crystal, space group, functional, remark, average electron effective mass [m0]
Ca3NbN3, Cmcm, DFT-r2SCAN, -, 0.63
Na2LiSbCl6, R3, r2SCAN+rVV10, -, 2.30
SnNb2O6, R3m, DFT-r2SCAN, -, 6.90
NaRbKSb, F-43m, DFT-HSE06, -, 0.09
SrCdH4F8, F222, MVS, -, 0.65
ZrGeO4, I-4m2, DFT-r2SCAN, -, 0.59
CdZn4Se5, I-4m2, DFT-r2SCAN, -, 0.13
BaPdSe2O6, C2/c, mBJ, doubtful, 2.93
C26H20Mn2N4O12P2, P-1, r2SCAN+rVV10, -, 3.00
La2GeTe, R3m, r2SCAN+rVV10, -, 0.21
Pb4MgTi2WO12, I4/mmm, DFT-r2SCAN, -, 0.79
Bi2O3, Pccn, DFT-r2SCAN, -, 0.51
Li2MgGeSeS3, P1, DFT-PBEsol, doubtful, 0.71
AgAlO2, P6_3/mmc, DFT-r2SCAN, -, 0.54
Cs2SrU3S8, R3m, r2SCAN+rVV10, -, 2.90
K3LuSi3O9, Pmn2_1, DFT-r2SCAN, -, 0.62
BiSeBr, Pnma, r2SCAN+rVV10, -, 0.37
Cs2PtH4, I4/mmm, DFT-PBEsol, -, 0.55
Sr2ZnSe3, Pnma, r2SCAN+rVV10, -, 0.38
TeSe2, P1, r2SCAN+rVV10, -, 0.47
HgZn4Te5, P3m1, SOGGA, -, 0.06
CsVI3, P6_3/mmc, r2SCAN+U+rVV10, -, 3.50
Cs2AgScI6, Fm-3m, r2SCAN+rVV10, -, 1.70
RbCs4AuP2, R-3m, DFT (LDA), -, 0.46
Na3Nd2AcTe6, C2/m, r2SCAN+rVV10, -, 0.46
CdMnCr4S8, F-43m, DFT-r2SCAN, -, 0.68
Fr2PBr5, I4mm, r2SCAN+rVV10, -, 0.76
BiMg2HfO6, R3, DFT-r2SCAN, -, 0.73
Cu2Ta4O11, C2/c, DFT-r2SCAN, -, 1.60
HgPb4S5, R-3m, DFT-PBEsol, -, 0.17
Ta2VO6, P-31m, r2SCAN+U, -, 4.00
RbTiCl4, C2/c, r2SCAN+U+rVV10, -, 5.30